{"compound": "Rb2Tl2Te2S", "space_group": "C2/m", "method": "r2SCAN+rVV10", "nearest neighbours (Tl–S) [Å]": 2.63, "nearest neighbours (Tl–Te) [Å]": 3.06, "nearest neighbours (Rb–S) [Å]": 3.31}
{"compound": "tetragonal EuOs₂P₂", "space_group": "I4/mmm", "method": "r²SCAN", "reflectance (450 nm) [%]": 39, "reflectance (550 nm) [%]": 39, "reflectance (633 nm) [%]": 39, "reflectance (650 nm) [%]": 42}